First-principles data

## orthorhombic Fe3NiB4 in Pmn21, No. 31
r²SCAN+rVV10 results
remark: another spin order may be lower
total magnetic moment: 4.10 μB/formula unit

## hexagonal CeNi2Al3 in P6/mmm, No. 191
vdW-DF2 results
total magnetic moment per formula unit: 0.00 μB

## triclinic LiVSb2O7 in P-1, No. 2
r²SCAN+U results
total magnetic moment: 0.00 μB per formula unit

## CuAu-type PtNi
DFT-LDA results
magnetic moment: 0.46 μB/formula unit